According to r2SCAN+rVV10, C10H22N4O8 (P1, #1) has a volume of the unit cell (44 atoms) of 352.0 Å³.